We ran r²SCAN+rVV10 and r²SCAN on BiSbTe3 in R3m (remark: signs depend on the cell's orientation) and found that its piezoelectric strain coefficient (d15) is 10.1 pC/N, its piezoelectric strain coefficient (d22) is 5.0 pC/N, its piezoelectric strain coefficient (d31) is -0.9 pC/N and its piezoelectric strain coefficient (d33) is 5.8 pC/N.
When ZnS in #156 is calculated with r²SCAN (remark: signs depend on the cell's orientation), the piezoelectric strain coefficient (d15) is -2.7 pC/N, the piezoelectric strain coefficient (d22) is 0.0 pC/N, the piezoelectric strain coefficient (d31) is -0.9 pC/N and the piezoelectric strain coefficient (d33) is 1.6 pC/N.
When VCu3Te2S2 in #35 is calculated with r²SCAN (remark: signs depend on the cell's orientation), the piezoelectric strain coefficient (d15) is 6.9 pC/N, the piezoelectric strain coefficient (d24) is -9.2 pC/N, the piezoelectric strain coefficient (d31) is -0.1 pC/N, the piezoelectric strain coefficient (d32) is -2.7 pC/N and the piezoelectric strain coefficient (d33) is 0.9 pC/N.
We ran r²SCAN+rVV10 and r²SCAN on Al2CuAgTe4 in #82 (remark: signs depend on the cell's orientation) and found that its piezoelectric strain coefficient (d14) is -1.5 pC/N, its piezoelectric strain coefficient (d15) is 0.4 pC/N, its piezoelectric strain coefficient (d31) is 0.2 pC/N and its piezoelectric strain coefficient (d36) is 0.5 pC/N.
We ran r²SCAN on Zr3O3N2 in Cm (remark: signs depend on the cell's orientation) and found that its piezoelectric strain coefficient (d31) is -0.3 pC/N, its piezoelectric strain coefficient (d32) is 0.1 pC/N, its piezoelectric strain coefficient (d33) is 0.9 pC/N and its piezoelectric strain coefficient (d35) is -0.1 pC/N.
We ran r²SCAN on Ca4HoO(BO3)3 in Cm (remark: signs depend on the cell's orientation) and found that its piezoelectric strain coefficient (d11) is 1.4 pC/N, its piezoelectric strain coefficient (d12) is 3.3 pC/N, its piezoelectric strain coefficient (d13) is -3.4 pC/N, its piezoelectric strain coefficient (d15) is 4.8 pC/N, its piezoelectric strain coefficient (d24) is 7.0 pC/N and its piezoelectric strain coefficient (d26) is 9.9 pC/N.
We ran r²SCAN on ZnGa2SeS3 in P1 (remark: signs depend on the cell's orientation) and found that its piezoelectric strain coefficient (d31) is 0.1 pC/N, its piezoelectric strain coefficient (d32) is -0.1 pC/N, its piezoelectric strain coefficient (d33) is -0.1 pC/N, its piezoelectric strain coefficient (d34) is 0.3 pC/N, its piezoelectric strain coefficient (d35) is 0.7 pC/N and its piezoelectric strain coefficient (d36) is -3.0 pC/N.
When rhombohedral KIO3 in R3m is calculated with r²SCAN (remark: signs depend on the cell's orientation), the piezoelectric strain coefficient (d15) is -54.6 pC/N, the piezoelectric strain coefficient (d22) is -6.7 pC/N, the piezoelectric strain coefficient (d31) is 7.8 pC/N and the piezoelectric strain coefficient (d33) is -63.3 pC/N.
We ran r²SCAN+U and HSE06 on NiGeTaO6 in #102 (remark: signs depend on the cell's orientation) and found that its piezoelectric strain coefficient (d15) is 4.6 pC/N, its piezoelectric strain coefficient (d31) is 0.5 pC/N and its piezoelectric strain coefficient (d33) is 0.0 pC/N.
When Ta7LuO19 in #188 is calculated with r²SCAN (remark: signs depend on the cell's orientation), the piezoelectric strain coefficient (d22) is 1.1 pC/N.
We ran r²SCAN+U and HSE06 on MoV2TaO6 in #146 (remark: signs depend on the cell's orientation) and found that its piezoelectric strain coefficient (d11) is 2.4 pC/N, its piezoelectric strain coefficient (d14) is 3.5 pC/N, its piezoelectric strain coefficient (d15) is -5.9 pC/N, its piezoelectric strain coefficient (d22) is 1.1 pC/N, its piezoelectric strain coefficient (d31) is -0.1 pC/N and its piezoelectric strain coefficient (d33) is -1.7 pC/N.
When Hf2ON2 in #1 is calculated with r²SCAN (remark: signs depend on the cell's orientation), the piezoelectric strain coefficient (d11) is 1.0 pC/N, the piezoelectric strain coefficient (d12) is -0.6 pC/N, the piezoelectric strain coefficient (d13) is -0.2 pC/N, the piezoelectric strain coefficient (d14) is 0.2 pC/N, the piezoelectric strain coefficient (d15) is 0.1 pC/N and the piezoelectric strain coefficient (d16) is 0.7 pC/N.
When Sr2B5O9(OH)·H2O in #1 is calculated with r²SCAN (remark: signs depend on the cell's orientation), the piezoelectric strain coefficient (d31) is 0.6 pC/N, the piezoelectric strain coefficient (d32) is 0.5 pC/N, the piezoelectric strain coefficient (d33) is -1.4 pC/N, the piezoelectric strain coefficient (d34) is -0.3 pC/N, the piezoelectric strain coefficient (d35) is 5.4 pC/N and the piezoelectric strain coefficient (d36) is 0.8 pC/N.
We ran r²SCAN on ordered Mg0.25Zn0.75S in #215 (remark: signs depend on the cell's orientation) and found that its piezoelectric strain coefficient (d14) is 4.2 pC/N.
When Y2Ge2O7 in #96 is calculated with r²SCAN (remark: signs depend on the cell's orientation), the piezoelectric strain coefficient (d14) is 1.9 pC/N.
When sodalite-type Al6Cd4O12S is calculated with r²SCAN (remark: signs depend on the cell's orientation), the piezoelectric strain coefficient (d14) is 4.5 pC/N.
When CoLa3SiS7 in #173 is calculated with r²SCAN and HSE06 (remark: signs depend on the cell's orientation), the piezoelectric strain coefficient (d14) is -0.4 pC/N, the piezoelectric strain coefficient (d15) is -4.5 pC/N, the piezoelectric strain coefficient (d31) is -7.8 pC/N and the piezoelectric strain coefficient (d33) is 16.3 pC/N.
We ran r²SCAN on PtBe5 in F-43m (remark: signs depend on the cell's orientation) and found that its piezoelectric strain coefficient (d14) is 1.0 pC/N.
When La11Y5O24 in C2 is calculated with r²SCAN (remark: signs depend on the cell's orientation), the piezoelectric strain coefficient (d34) is 1.2 pC/N and the piezoelectric strain coefficient (d36) is -0.1 pC/N.
We ran r²SCAN on ZnLi2GeO4 in #31 (remark: signs depend on the cell's orientation) and found that its piezoelectric strain coefficient (d15) is 7.9 pC/N, its piezoelectric strain coefficient (d24) is 7.3 pC/N, its piezoelectric strain coefficient (d31) is 2.8 pC/N, its piezoelectric strain coefficient (d32) is 5.1 pC/N and its piezoelectric strain coefficient (d33) is -8.3 pC/N.
We ran r²SCAN+rVV10 and r²SCAN on CdS in #186 (remark: signs depend on the cell's orientation) and found that its piezoelectric strain coefficient (d15) is -14.9 pC/N, its piezoelectric strain coefficient (d31) is -4.5 pC/N and its piezoelectric strain coefficient (d33) is 9.0 pC/N.
We ran r²SCAN and PBEsol+U on CrTiVSe4 in Cm (remark: signs depend on the cell's orientation) and found that its piezoelectric strain coefficient (d11) is -0.5 pC/N, its piezoelectric strain coefficient (d12) is 1.1 pC/N, its piezoelectric strain coefficient (d13) is 2.0 pC/N, its piezoelectric strain coefficient (d15) is -2.2 pC/N, its piezoelectric strain coefficient (d24) is 2.8 pC/N and its piezoelectric strain coefficient (d26) is 1.1 pC/N.
When Al6Ca4O12S in #217 is calculated with r²SCAN (remark: signs depend on the cell's orientation), the piezoelectric strain coefficient (d14) is 12.2 pC/N.
When CrZnSF5 in #1 is calculated with r²SCAN+U and HSE06 (remark: signs depend on the cell's orientation), the piezoelectric strain coefficient (d21) is 1.4 pC/N, the piezoelectric strain coefficient (d22) is -0.1 pC/N, the piezoelectric strain coefficient (d23) is -1.2 pC/N, the piezoelectric strain coefficient (d24) is 2.9 pC/N, the piezoelectric strain coefficient (d25) is -2.7 pC/N and the piezoelectric strain coefficient (d26) is -5.9 pC/N.